compound	symmetry	functional	result
SrPdTeO6	P312	r2SCAN shifted to the HSE06 gap	refractive index at 589 nm (across c) 2.27; refractive index at 589 nm (along c) 2.01
La2BiO5	C2	r2SCAN	electron Frohlich coupling 2.72; electron polaron binding 156 meV; electron polaron mass 2.0 m_e; hole Frohlich coupling 6.04; mean longitudinal polar phonon 55 meV
CuRu2O6	P4_2/mnm	r2SCAN+U	mean Bader basin volume (Cu) 8.5 Å³; mean Bader basin volume (Ru) 9.8 Å³; mean Bader basin volume (O) 10.8 Å³
Tl2Hg2PaI6	C2/m	r2SCAN+rVV10 shifted to the HSE06 gap	refractive index at 589 nm (nearly perpendicular to the bc plane) 2.17; refractive index at 589 nm (at 5° from c) 2.24; refractive index at 589 nm (along b) 2.31